Simulation summary

Within r2SCAN+rVV10, potassium antimonide (KSb2) in C2/m is found to have a magnetic moment of 0.00 μB per formula unit.